Simulation summary

optB88-vdW gives LiIn intermetallic [R-3m] a cell volume V (hexagonal axes) of 132.7 Å³ and a number of atoms in the cell of 6. PBE gives Sr<sub>2</sub>RhH<sub>5</sub> (strontium rhodium hydride) [I4mm] a conventional cell volume (16 atoms) of 223.2 Å³ and a volume per atom of 13.95 Å³. PBE gives CaGa2Si2O8 [P-3c1] a unit cell volume of 358.2 Å³ and a number of formula units Z of 2. revTPSS predicts that body-centered cubic molybdenum has a unit cell volume of 31.07 Å³, a number of atoms in the cell of 2 and a volume per atom of 15.54 Å³. r²SCAN predicts that LiMg<sub>2</sub>InS<sub>4</sub> (lithium magnesium indium sulfide) [P4/mmm] has a cell volume V of 144.2 Å³, a number of atoms in the cell of 8 and a volume per atom of 18.02 Å³. SevenNet-0 (machine-learned potential) predicts that In<sub>2</sub>TeS [R-3m] has a unit cell volume (hexagonal axes) of 327.2 Å³ and a number of formula units Z of 3. PET-OMat-S+D3(BJ) (machine-learned potential) predicts that ordered ZnS<sub>0.5</sub>Se<sub>0.5</sub> [P-4m2] has a unit-cell volume of 84.06 Å³ and a number of atoms in the cell of 4. PET-OMat-S+D3(BJ) (machine-learned potential) predicts that Sc<sub>2</sub>Sb<sub>2</sub>Se<sub>3</sub>S<sub>3</sub> [Pm] has a unit cell volume (10 atoms) of 241.2 Å³ and a volume per atom of 24.12 Å³. r²SCAN predicts that disilicon carbide (Si<sub>2</sub>C) [I-4m2] has a cell volume V of 156.5 Å³ and a number of atoms in the cell of 12. PBEsol predicts that MoGeC<sub>2</sub> [P3m1] has a conventional cell volume (8 atoms) of 98.07 Å³. r²SCAN gives BaBeSi<sub>2</sub>Te<sub>6</sub> [P1] a conventional cell volume of 325.0 Å³ and a number of formula units Z of 1. PBE gives V<sub>2</sub>NbB<sub>2</sub>C [P-3m1] a volume of the conventional unit cell of 62.06 Å³ and a number of formula units Z of 1. r²SCAN predicts that Mn<sub>2</sub>PtGe (manganese platinum germanide) [P4/mmm] has a unit cell volume of 59.08 Å³, a number of formula units Z of 1 and a volume per atom of 14.77 Å³. PET-MAD-S 1.6 (machine-learned potential) gives TiSi<sub>3</sub>C<sub>4</sub> [P3m1] a volume of the unit cell of 88.29 Å³ and a number of atoms in the cell of 8. MACE-MPA-0+D3(BJ) (machine-learned potential) predicts that ZnPSe<sub>2</sub>S [P-1] has a unit-cell volume of 215.6 Å³ and a number of atoms in the cell of 10. r²SCAN gives Ta2MoCd [Fm-3m] a cell volume V (16 atoms) of 283.1 Å³. r²SCAN predicts that CuCdCr<sub>4</sub>Se<sub>8</sub> (copper cadmium chromium selenide) [F-43m] has a cell volume V (56 atoms) of 1193 Å³ and a volume per atom of 21.30 Å³. PET-MAD-S 1.6+D3(BJ) (machine-learned potential) predicts that In<sub>3</sub>AlTeSe<sub>3</sub> [P3m1] has a unit cell volume of 234.8 Å³, a number of atoms in the cell of 8 and a volume per atom of 29.35 Å³. HSE06 predicts that Pb<sub>15</sub>RhS<sub>32</sub> (lead rhodium sulfide) [C2] has a unit cell volume of 2284 Å³, a number of formula units Z of 2 and a volume per atom of 23.79 Å³. r²SCAN gives Sb<sub>2</sub>AlAs<sub>3</sub> [I-4m2] a volume of the conventional unit cell of 340.9 Å³, a number of formula units Z of 2 and a volume per atom of 28.41 Å³. PBEsol gives C54 titanium disilicide a cell volume (24 atoms) of 332.1 Å³. r²SCAN gives Bi6IrO12 [R-3] a cell volume V (hexagonal axes, Z = 3) of 864.7 Å³. revTPSS gives HgZr5N4 [R-3m] a conventional cell volume (hexagonal axes, Z = 6) of 844.2 Å³ and a volume per atom of 14.07 Å³. PBEsol gives AlGaNb<sub>2</sub>O<sub>8</sub> (aluminum gallium niobium oxide) [P-1] a unit cell volume of 247.4 Å³ and a number of atoms in the cell of 24.